DFT results

La2WMoC3 in Cm | r²SCAN | interband imaginary permittivity ε″ at 0.5 eV: 51 | interband imaginary permittivity ε″ at 0.75 eV: 40 | interband imaginary permittivity ε″ at 1 eV: 29 | interband imaginary permittivity ε″ at 1.25 eV: 28 | interband imaginary permittivity ε″ at 1.5 eV: 23 | interband imaginary permittivity ε″ at 2 eV: 14
Bi2CaPd5 in Immm, orthorhombic | r²SCAN | Bi quadrupolar coupling magnitude: 528 MHz | position of the highest-frequency peak in the bismuth NQR spectrum: 87.3 MHz
Ge | vdW-DF3-opt2 | elastic constant C33: 107 GPa | elastic constant C44: 57.2 GPa | elastic constant C66: 57.2 GPa; vs experiment: C44 = 66.8 GPa (single crystal, 293 K, high purity)
Al3CuP2Se2 in P-4m2, tetragonal, holes | r2SCAN with spin–orbit coupling (remark: The undoped crystal's own electrons and holes change the coefficient by 10 μV/K or more up to 10¹⁸ per cm³ at 900 K, and the second set's often at heavier doping and lower temperature too. Those values hang on the gap, and on giving electrons and holes the same relaxation time. r2SCAN usually makes a gap too narrow. HSE06 gives these bands a gap of 1.87 eV) | S at carrier concentration 1e+18 cm⁻³ and T = 300 K: 660 uV/K | S at carrier concentration 1e+19 cm⁻³ and T = 300 K: 463 uV/K | S at carrier concentration 1e+20 cm⁻³ and T = 300 K: 273 uV/K | S at carrier concentration 1e+21 cm⁻³ and T = 300 K: 119 uV/K